Calculated properties

Formula	Symmetry	Theory	Result
C4 Ca1 O4	I41/amd	AM05	unit-cell volume 494.8 Å³; number of atoms in the cell 36; volume per atom 13.74 Å³
Ga3 N1 Sb2	I-4m2	TM	unit-cell volume 258.9 Å³; number of formula units Z 2; volume per atom 21.57 Å³
Ti3Ru2Cu	P4/mmm	SG4	unit-cell volume (6 atoms) 84.76 Å³; volume per atom 14.13 Å³
C-type CrP3O9	Cc	r2SCAN+U	unit-cell volume 1863 Å³; number of formula units Z 12
Co2 Cu4 Pt1	P1	r²SCAN	unit-cell volume (Z = 1) 84.53 Å³
β-cristobalite SiO2	I-42d	GGA-PBEsol	unit-cell volume 163.6 Å³; number of atoms in the cell 12; volume per atom 13.64 Å³
Bi2 F4 Te1	R-3m	r²SCAN	unit-cell volume (hexagonal axes) 355.7 Å³; number of formula units Z 3
Al6 Nb1 Ta1	P4/mmm	r²SCAN	unit-cell volume (8 atoms) 125.6 Å³; volume per atom 15.70 Å³
Cu1 Ir2 P1 Sn4	I-42m	r²SCAN	unit-cell volume 413.4 Å³; number of atoms in the cell 16
Al1 As2 In2 N1	P3m1	N12	unit-cell volume (Z = 1) 128.4 Å³; volume per atom 21.41 Å³
Co1 Nb1 P2	Pnma	r²SCAN	unit-cell volume (16 atoms) 215.7 Å³; volume per atom 13.48 Å³
Br4 Rb2 Zn1	I4/mmm	GGA-PBEsol	unit-cell volume 456.9 Å³; number of formula units Z 2
K3NaBe2F8	P-3m1	r²SCAN	unit-cell volume 192.1 Å³; number of formula units Z 1
As1 Na1 Zn1	P4/nmm	HSE	unit-cell volume 123.2 Å³; number of formula units Z 2; volume per atom 20.53 Å³
Mn1 Sn1	P4/mmm	PET-OMat-S (machine-learned potential)	unit-cell volume (2 atoms) 37.49 Å³
Br2 I4 Na2 Pt1	P-1	HSE06+D3(BJ)	unit-cell volume 276.5 Å³; number of atoms in the cell 9